First-principles data

We ran r²SCAN shifted to the HSE06 gap on NdErO2(CN2) in P3m1, trigonal and found that its long-wavelength index of refraction is 1.96, its ε_∞ is 3.84, its optical constant n at 589 nm is 2.00, its optical anisotropy Δn in the long-wavelength limit is 0.317, its birefringence value (Δn) at λ = 589 nm is 0.347 and its reciprocal dispersive power is 36.
We ran r²SCAN+rVV10 shifted to the HSE06 gap on C36H24N6O8S4Zn2 in P-1 and found that its long-wavelength index of refraction is 1.82, its ε_∞ is 3.30, its optical constant n at 589 nm is 1.88, its optical anisotropy Δn in the long-wavelength limit is 0.229, its birefringence value (Δn) at λ = 589 nm is 0.255 and its reciprocal dispersive power is 18.
We ran r²SCAN+rVV10 shifted to the HSE06 gap on Ti2Se9 in P-1 and found that its long-wavelength index of refraction is 3.05, its ε_∞ is 9.31, its optical constant n at 589 nm is 3.56, its optical anisotropy Δn in the long-wavelength limit is 0.587, its birefringence value (Δn) at λ = 589 nm is 1.684 and its energy at which direct absorption first reaches 1 per micrometre is 1.46 eV.
When TlTcBr6 in C2/m, monoclinic is calculated with r²SCAN+rVV10 shifted to the HSE06 gap, the long-wavelength index of refraction is 3.80, the ε_∞ is 14.5, the optical constant n at 589 nm is 2.24, the optical anisotropy Δn in the long-wavelength limit is 2.915, the birefringence value (Δn) at λ = 589 nm is 2.451 and the energy at which direct absorption first reaches 1 per micrometre is 0.62 eV.
When Hg3AsSe4I in P63mc is calculated with r²SCAN+rVV10 shifted to the HSE06 gap, the long-wavelength index of refraction is 2.85, the ε_∞ is 8.12, the optical constant n at 589 nm is 3.49, the optical anisotropy Δn in the long-wavelength limit is 0.302, the birefringence value (Δn) at λ = 589 nm is 0.762 and the energy at which direct absorption first reaches 1 per micrometre is 2.09 eV.
When Hg3Ta2(SO4)F10 in Fdd2, orthorhombic is calculated with r²SCAN+rVV10 shifted to the HSE06 gap, the long-wavelength index of refraction is 1.87, the ε_∞ is 3.50, the optical constant n at 589 nm is 1.96, the optical anisotropy Δn in the long-wavelength limit is 0.218, the birefringence value (Δn) at λ = 589 nm is 0.305 and the reciprocal dispersive power is 12.
When MgCoSi2O6 in C2/c, monoclinic is calculated with r²SCAN+U shifted to the HSE06 gap, the long-wavelength index of refraction is 1.68, the ε_∞ is 2.81, the optical constant n at 589 nm is 1.69, the optical anisotropy Δn in the long-wavelength limit is 0.011, the birefringence value (Δn) at λ = 589 nm is 0.010 and the reciprocal dispersive power is 61.
When LaAgW2O8 in C2/m is calculated with r²SCAN shifted to the HSE06 gap, the long-wavelength index of refraction is 2.10, the ε_∞ is 4.42, the optical constant n at 589 nm is 2.16, the optical anisotropy Δn in the long-wavelength limit is 0.055, the birefringence value (Δn) at λ = 589 nm is 0.065 and the reciprocal dispersive power is 29.